r²SCAN run on TbMnO3 [Pnma] finished: shear modulus μ = 81 GPa, elastic modulus (E) = 209 GPa
r²SCAN run on MnRuO4 (110) surface [I41md, tetragonal], terminated by 2 O, with MnRu beneath finished: specific surface energy = 1.53 J/m2
r²SCAN run on Ca2Al2Ge3 [C2/m, monoclinic] (remark: metallic, and in good metals electrons carry most of the heat) finished: B/G = 1.63, longitudinal sound velocity vL = 5.26 km/s, transverse speed of sound = 3.06 km/s, Debye-averaged speed of sound = 3.39 km/s, ΘD = 357 K, κph,min = 0.79 W m-1 K-1
r2SCAN+rVV10 run on Ba5Sb2OS [P4/mmm, tetragonal] finished: average volume of barium atoms by Bader partitioning = 29.4 Å³, average volume of antimony atoms by Bader partitioning = 57.1 Å³, average volume of oxygen atoms by Bader partitioning = 16.3 Å³, average volume of sulfur atoms by Bader partitioning = 47.4 Å³
r²SCAN run on melt-quenched amorphous Al-Sr-O (cation ratio Al:Sr = 95:5) (remark: a learned potential made the glass) finished: DC dielectric constant = 9.309
r²SCAN run on ferroelectric LiTaO3 [R3c, rhombohedral], uniaxially strained by +3% along [0001] finished: lowest optical-branch frequency at the BZ center (negative for an imaginary mode) = 146.0 cm⁻¹, lattice thermal conductivity at room temperature, averaged over x, y and z = 6.075 W m-1 K-1, κL (⊥ c, 300 K) = 5.322 W m-1 K-1, directionally averaged lattice thermal conductivity at room temperature without isotope scattering = 6.084 W m-1 K-1 [measured: unstrained LiTaO3 (R3c): thermal conductivity = 4.2 W/(m K) (single crystal); unstrained LiTaO3 (trigonal, R3c): thermal conductivity = 4.4 W/(m K)]
r2SCAN+U run on Pu3Br3Cl4 [I-43d] finished: average Bader charge of Pu = 1.75 e, average Bader charge of Br = -0.72 e, average Bader charge of Cl = -0.77 e
r²SCAN run on In2Au2Sn [P3m1, trigonal] finished: ΔEf = -0.06 eV/atom